Computed values

TlSe-type TlInTe₂ | DFT-LDA | unit cell volume: 494.9 Å³ | number of formula units Z: 4